First-principles data

At the r²SCAN with HSE06 band edges level, a nitrogen dopant on an oxygen site in TiAl<sub>4</sub>O<sub>8</sub> [C2/m] (site 4i at 0.44 0 0.08) (remark: further charges may be stable) shows a transition level above valence band (0/-1) of 2.05 eV and a transition level below conduction band (0/-1) of 2.12 eV.

At the r²SCAN+rVV10 level, Cu<sub>3</sub>Au (111) on top of β-gallia-structured Al<sub>2</sub>O<sub>3</sub> (100) shows a spacing of 2.63 Å.